Computed values

| Formula | Space group | Functional | Remark | B/G | Speed of sound (longitudinal) [km/s] | v_t [km/s] | Mean sound velocity v_m [km/s] | Debye characteristic temperature [K] | Theoretical minimum κ_L [W m-1 K-1] |
|---|---|---|---|---|---|---|---|---|---|
| Hf2MoZn2 intermetallic | Cmmm, #65 | r2SCAN | metallic, and in good metals electrons carry most of the heat | 3.39 | 4.05 | 1.87 | 2.10 | 240 | 0.64 |
| Mg3FePt12 intermetallic | P4/mmm, #123 | r2SCAN | metallic, and in good metals electrons carry most of the heat | 2.43 | 4.42 | 2.28 | 2.55 | 307 | 0.82 |
| CuF3 (copper fluoride) | P6_322, #182 | r2SCAN | - | 1.70 | 5.95 | 3.42 | 3.80 | 517 | 1.5 |
| Na2PdCl4 (sodium palladium chloride) | P4/ncc, #130 | r2SCAN | - | 2.21 | 3.30 | 1.75 | 1.96 | 201 | 0.45 |
| NiAu2GaO4 (nickel gold gallium oxide) | P-3m1, #164 | r2SCAN+U | metallic, and in good metals electrons carry most of the heat | 3.05 | 4.94 | 2.36 | 2.66 | 347 | 1.0 |
| Ba2NiUO6 (barium nickel uranium oxide) | Fm-3m, #225 | r2SCAN+U | - | 2.12 | 5.18 | 2.78 | 3.11 | 379 | 1.0 |
| AuBiSb2 (gold bismuth antimonide) | C2/m, #12 | r2SCAN+rVV10 | metallic, and in good metals electrons carry most of the heat | 2.66 | 3.12 | 1.56 | 1.75 | 174 | 0.39 |
| Sc2Pt4AlGe (scandium platinum aluminum germanide) | Amm2, #38 | r2SCAN | metallic, and in good metals electrons carry most of the heat | 2.67 | 4.53 | 2.26 | 2.54 | 297 | 0.78 |
| Cu2ZrIn intermetallic | P6_3/mmc, #194 | r2SCAN | metallic, and in good metals electrons carry most of the heat | 2.12 | 5.01 | 2.70 | 3.01 | 351 | 0.89 |
| Ba2Ag3Au intermetallic | Fmmm, #69 | r2SCAN | metallic, and in good metals electrons carry most of the heat | 2.40 | 2.90 | 1.50 | 1.68 | 162 | 0.34 |
| FeTa2Se5 (iron tantalum selenide) | Cmcm, #63 | r2SCAN+rVV10 | metallic, and in good metals electrons carry most of the heat | 1.75 | 2.90 | 1.65 | 1.84 | 194 | 0.44 |
| Nb6Al7 | R-3m | r2SCAN | metallic, and in good metals electrons carry most of the heat | 1.61 | 7.00 | 4.08 | 4.53 | 532 | 1.3 |